{"formula": "GdAgGe", "sg": "P-62m", "xc": "HSEsol", "remark": "in its own antiferromagnetic order", "magnetic moment [μB/formula unit]": 0.00}
{"formula": "InZrNi2", "sg": "P63/mmc, hexagonal", "xc": "r²SCAN", "magnetic moment [μB/formula unit]": 0.00}
{"formula": "PdNi3O4", "sg": "Cmmm, orthorhombic", "xc": "r²SCAN", "magnetic moment [μB/formula unit]": 0.00}
{"formula": "SnHg2Ag2Zr15", "sg": "P42/m, tetragonal", "xc": "r²SCAN+rVV10", "magnetic moment [μB/formula unit]": 0.00}
{"formula": "MnMgOTe", "sg": "Pm, monoclinic", "xc": "PBEsol", "magnetic moment [μB/formula unit]": 0.18}
{"formula": "CoNd2Sb4", "sg": "P-4m2, tetragonal", "xc": "r²SCAN+rVV10", "remark": "4f moments left out", "magnetic moment [μB/formula unit]": 0.00}
{"formula": "As2O3", "sg": "P-421c, tetragonal", "xc": "HSE06+D3", "magnetic moment [μB/formula unit]": 0.00}
{"formula": "TaHoRa2O6", "sg": "Fm-3m, cubic", "xc": "r²SCAN", "remark": "4f moments left out", "magnetic moment [μB/formula unit]": 0.00}